With r2SCAN+rVV10, we obtain for Mn2C in Pnnm, no. 58 a net moment per formula unit of 5.23 μB.
Calculations on KFe2O4(O2) in P-1, no. 2 with r2SCAN+U yield a magnetic moment per formula unit of 0.00 μB.
Calculations on NaHMn2O5 in Cm, no. 8 with HSEsol (remark: not the ground state) yield a total magnetic moment per formula unit of 6.27 μB.
Calculations on Er6CoTe2 in Amm2, no. 38 with GGA-PBEsol (remark: 4f moments left out) yield a magnetic moment of 0.00 μB/formula unit.
With r²SCAN, we obtain for Ag2NiCoO4 in P2/m, no. 10 a net moment per formula unit of 1.00 μB.
Calculations on Sc2Au3Al5 in Cmc21, no. 36 with r²SCAN yield a total spin moment of 0.00 μB per formula unit.
With r2SCAN+rVV10, we obtain for cesium stannate in Cmc21, no. 36 a net magnetic moment of 0.00 μB/formula unit.
With r²SCAN, we obtain for Mg3Ga10Sn3P16 in P-43n, no. 218 a magnetic moment of 0.00 μB/formula unit.
With r2SCAN+rVV10, we obtain for silver molybdate in Fd-3m, no. 227 a total spin moment of 0.00 μB/formula unit.
Calculations on pyrochlore ytterbium titanate with r2SCANh yield a total magnetic moment of 2.00 μB per formula unit.
With r²SCAN, we obtain for BaTb2S4 in Pnma (remark: 4f moments left out) a total magnetic moment per formula unit of 0.00 μB.
Calculations on Ce2ZnAs4 in P-4m2, no. 115 with r2SCAN+rVV10 (remark: the magnetic order is undecided) yield a total magnetic moment of 0.00 μB per formula unit.
With r²SCAN, we obtain for Al4Si2C5 in C2/c, no. 15 a M_tot of 0.00 μB per formula unit.
Calculations on Cr4Co8Sn3Si in R-3m, no. 166 with GGA-PBEsol (remark: another spin order may be lower) yield a total magnetic moment of 16.00 μB/formula unit.
With r²SCAN, we obtain for NiRh5Ga4 in P4/mmm, no. 123 a net moment of 1.73 μB/formula unit.
With GGA-PBE, we obtain for TiVCSe in P-3m1 a total magnetic moment per formula unit of 0.00 μB.